First-principles data

r2SCAN+U run on VMnMg30O32 [P4/mmm] finished: nearest-neighbour Mg–O distance = 2.05 Å, nearest-neighbour V–O distance = 2.10 Å, nearest-neighbour Mn–O distance = 2.12 Å
HSE06 run on Al4CuIr3 [P4/mmm] finished: density of states within about 0.4 eV of the Fermi energy = 0.157 states/eV per atom
r2SCAN run on Y3AlGe3 [Cmcm] finished: ρλ product along the least favorable axis = 30.7 ×10⁻¹⁶ Ω m²
r2SCAN run on Sn2Mn2Sc [I4/mmm] finished: 3d-projected local density of states at the Fermi level per eV per scandium atom = 0.65, 3d-projected local density of states at the Fermi level per eV per manganese atom = 0.60, 5s-projected local density of states at the Fermi level per eV per tin atom = 0.016, 5p-projected local density of states at the Fermi level per eV per tin atom = 0.13